Calculated properties

We ran r2SCAN+rVV10 on P6322 Ni3N(0001) on Pm-3m ScPd3(110) and found that its work of separation per unit area is 3.43 J m⁻², its minimum interfacial distance is 2.36 angstrom and its Φ(film) − Φ(substrate) is 0.828 eV.

When the AlGa3N4 (010) [wurtzite (11-20)]/KI (110) interface is calculated with r2SCAN+rVV10, the work of separation per unit area is 0.359 J m⁻², the minimum interfacial distance is 2.80 angstrom and the dipole potential step across the interface is 1.14 eV.

We ran r2SCAN+rVV10 on the corundum-structured In2O3 (01−12)–Ti (0001) interface (remark: the interface didn't stay intact; this method failed its lab check) and found that its interface separation energy is 4.56 J m⁻², its effective work of adhesion min(W_sep, 2γ_metal) is 4.56 J m⁻² and its wetting angle is 27 degrees.

We ran r2SCAN+rVV10 on the LaZn5 (11-21)/Nb2C (100) interface and found that its work of separation per unit area is 3.33 J m⁻², its minimum interfacial distance is 2.13 angstrom and its Φ(film) − Φ(substrate) is 0.40 eV.

We ran r2SCAN+rVV10 on the Ti2AlN (0001)/InGaSb2 (100) [zincblende (110)] interface (remark: this method failed a lab check: work of separation) and found that its work of separation per unit area is 2.69 J m⁻².

When Cr(110) on HfC(001) (rock salt structure) is calculated with r2SCAN+rVV10, the interface separation energy is 3.07 J m⁻², the effective work of adhesion min(W_sep, 2γ_metal) is 3.07 J m⁻², the wetting angle is 91.1 degrees and the vertical distance across the interface is 1.74 angstrom.

When the SnO2 (110)–Mo (110) interface is calculated with r2SCAN+rVV10 (remark: this method failed a lab check: a work of adhesion's change between two substrates), the interface separation energy is 2.64 J m⁻², the effective work of adhesion min(W_sep, 2γ_metal) is 2.64 J m⁻² and the wetting angle is 102 degrees.

When the PbSe (100)/Ca3PN (100) interface is calculated with r2SCAN+rVV10, the work of separation per unit area is 1.01 J m⁻² and the minimum interfacial distance is 2.18 angstrom.

When F-43m SiGe(110) on P21/m PbTi3O7(100) is calculated with r2SCAN+rVV10, the work of separation per unit area is 1.65 J m⁻², the minimum interfacial distance is 1.67 angstrom and the dipole potential step across the interface is 2.17 eV.

When the FeBO3 (0001)/SrMg2Bi2 (0001) interface is calculated with r2SCAN+rVV10, the work of separation per unit area is 1.36 J m⁻², the minimum interfacial distance is 1.97 angstrom and the dipole potential step across the interface is 2.56 eV.

When the BeTe (110)/RuAs2 (001) interface, coincidence cell 2 is calculated with r2SCAN+rVV10, the work of separation per unit area is 1.03 J m⁻², the minimum interfacial distance is 2.24 angstrom and the dipole potential step across the interface is 0.0549 eV.

When the TaSb2 (10-1)/MoO3 (100) interface is calculated with r2SCAN+rVV10 (remark: this method failed a lab check: work of separation), the work of separation per unit area is 0.47 J m⁻².